First-principles data

BEEF-vdW, with its ensemble's spread predicts that rutile NiF2 in P42/mnm has a ΔE_f of -1.86 eV per atom. Measurements on it find a formation enthalpy of -157.2 kcal/mol (298 K).